{"formula": "MgZn2S3", "sg": "Imm2", "case": "Zn on S's site, site 4d at 0 0.17 0.26", "xc": "HSE", "remark": "further charges may be stable", "(+2/+1) charge transition level above the VBM [eV]": 1.97, "(+2/+1) charge transition level below the CBM [eV]": 1.72, "(+1/0) charge transition level above the VBM [eV]": 2.15, "(+1/0) charge transition level below the CBM [eV]": 1.54, "(0/-1) charge transition level above the VBM [eV]": 3.32, "(0/-1) charge transition level below the CBM [eV]": 0.38}
{"formula": "Ag2HgGeS4", "sg": "I-42m", "case": "Ge vacancy", "xc": "HSE", "remark": "further charges may be stable", "(+2/0) charge transition level above the VBM [eV]": 0.97, "(+2/0) charge transition level below the CBM [eV]": 0.26}
{"formula": "InGa7O12", "sg": "#2", "case": "Sn-on-In substitution", "xc": "HSE", "(+1/0) charge transition level above the VBM [eV]": 3.91, "(+1/0) charge transition level below the CBM [eV]": 0.03}
{"formula": "AgCuZnSiTe4", "sg": "I-4", "case": "Mg on Cu's site", "xc": "r²SCAN+rVV10 with HSE06 band edges", "remark": "further charges may be stable", "(+1/0) charge transition level above the VBM [eV]": 0.97, "(+1/0) charge transition level below the CBM [eV]": 0.01}